Y3Sn4 (space group Cmcm), neutral Sn vacancy, site 4a at 0 0 0, Sn-rich | DFT-r2SCAN | unrelaxed formation energy 1.28 eV
rhombohedral CdIn₄As₄Se (space group R3m), neutral selenium monovacancy, selenium chemical potential at its upper limit | r2SCAN+rVV10 | unrelaxed formation energy 3.24 eV | change of net moment 0.0 μB